First-principles data

tetragonal Li4MnTe4 (#121) was studied in LDA (remark: doubtful: it includes the strain energy of another functional's geometry), where its E_f equals -0.5 eV per atom.